According to r2SCAN, a (101̄1)-oriented surface of Zr₂Co₃Ir (R3̄m) (a half layer of Co termination above Zr) has a tensile surface stress averaged over directions of 3.9 N/m.
At the r2SCAN+rVV10 with HSE06 band edges level, an As-for-Se substitution (AsSe) in rocksalt BaSe (Δμ at the growth limit of lowest defect ΔH_f) shows a formation energy with Fermi level in mid gap of 0.95 eV.